r2SCAN meta-GGA run on yttrium tin arsenide (YSn4As5) in I4/m finished: total spin moment = 0.00 μB/formula unit
r2SCAN+rVV10 run on zinc beryllium selenide (ZnBe4Se5) in R3m finished: total spin moment = 0.00 μB/formula unit
BEEF-vdW run on CaLaPrZn intermetallic in I4/mmm (remark: another spin order may be lower) finished: total spin moment = 3.13 μB/formula unit
r2SCAN meta-GGA run on RuGe in Pm-3m finished: total spin moment = 0.00 μB/formula unit
r2SCAN meta-GGA run on Ho2O2Se in I4/mmm (remark: 4f moments left out) finished: total spin moment = 0.00 μB/formula unit
r2SCAN meta-GGA run on technetium nitride (Tc7N) in R-3 finished: total spin moment = 0.00 μB/formula unit
GGA-PBEsol run on Heusler Co2MnGa finished: total spin moment = 4.07 μB/formula unit
r2SCAN+U run on copper magnesium iron oxide (CuMgFeO3) in P3m1 finished: total spin moment = 0.00 μB/formula unit